First-principles data

monoclinic ordered Sr0.5Ca0.5O2 in P2/c
functional: HSE
conventional cell volume (12 atoms): 166.9 Å³
volume per atom: 13.91 Å³

triclinic C34H20F4O2 in P-1
functional: r2SCAN+rVV10
conventional cell volume: 577.2 Å³
number of formula units Z: 1

α-LuAlB4
functional: r²SCAN
conventional cell volume (Z = 4): 234.2 Å³

triclinic MnRuO3(SO4) in P-1
functional: r2SCAN+U+rVV10
conventional cell volume (Z = 4): 456.0 Å³

LiY4AlSi2 in I4/mcm
functional: GGA-PBEsol
conventional cell volume (Z = 4): 748.8 Å³

tetragonal STO (SrTiO3) in P4mm
functional: GGA-PBEsol
conventional cell volume (5 atoms): 58.81 Å³

tetragonal K4Na2MnCl8 in I4/mmm
functional: PET-OMat-S (machine-learned potential)
conventional cell volume (Z = 2): 915.0 Å³

TaPtB in Cmcm
functional: r²SCAN
conventional cell volume: 151.0 Å³
number of formula units Z: 4